r2SCAN meta-GGA gives Y2AgGa8 in P4/mmm a volume of the unit cell (11 atoms) of 211.8 Å³.

mBEEF predicts that ZrRu3B in Pm-3m has a volume of the unit cell (Z = 1) of 68.05 Å³ and a volume per atom of 13.61 Å³.

PET-MAD-S 1.6 (machine-learned potential) predicts that AlGa3P4 in P3m1 has a volume of the unit cell of 162.7 Å³, a number of formula units Z of 1 and a volume per atom of 20.34 Å³.

r2SCAN meta-GGA gives vaterite CaCO3 (Ama2 model) a volume of the unit cell of 245.0 Å³, a number of formula units Z of 4 and a volume per atom of 12.25 Å³.

r2SCAN meta-GGA predicts that AgAuZn3 in Pnma has a volume of the unit cell of 314.6 Å³ and a number of formula units Z of 4.

DFT (PBEsol) gives Zn5SSe4 in R3m a volume of the unit cell (hexagonal axes) of 652.8 Å³, a number of formula units Z of 3 and a volume per atom of 21.76 Å³.

DFT-LDA predicts that GeSc2Se2Te2 in I-4m2 has a volume of the unit cell of 344.0 Å³ and a number of atoms in the cell of 14.

HSE06 hybrid DFT gives CdHg2Zn2S5 in I-4m2 a volume of the unit cell of 466.3 Å³ and a number of formula units Z of 2.

r²SCANh predicts that InO in I4/mmm has a volume of the unit cell of 144.2 Å³ and a number of formula units Z of 4.

DFT (PBEsol) gives InAl5P6 in P3m1 a volume of the unit cell (12 atoms) of 254.8 Å³ and a volume per atom of 21.23 Å³.

PET-OMat-S (machine-learned potential) predicts that Co2PtNi9 in P-3m1 has a volume of the unit cell (12 atoms) of 135.3 Å³.

DFT (PBEsol) gives Ti5Mo3 in Pmm2 a volume of the unit cell of 126.8 Å³, a number of formula units Z of 1 and a volume per atom of 15.85 Å³.

r²SCAN+rVV10 predicts that LuHO in F-43m has a volume of the unit cell of 134.8 Å³, a number of atoms in the cell of 12 and a volume per atom of 11.23 Å³.

SevenNet-l3i5 (machine-learned potential) predicts that KTmSe2 in R-3m has a volume of the unit cell (hexagonal axes) of 346.3 Å³, a number of atoms in the cell of 12 and a volume per atom of 28.85 Å³.

HSE06 hybrid DFT predicts that SrInAlTe4 in P4/nbm has a volume of the unit cell of 497.1 Å³, a number of atoms in the cell of 14 and a volume per atom of 35.50 Å³.

r2SCAN meta-GGA gives half-Heusler MgAuSn in F-43m a volume of the unit cell of 267.0 Å³ and a number of formula units Z of 4.